r²SCAN gives the point defect Vac_Pt⁰ in hexagonal intermetallic Y₃PtIn₃Sn₂ [P6̄2m] (Pt-rich) an unrelaxed defect formation energy of 2.19 eV and a change in total magnetization of 0.0 Bohr magnetons.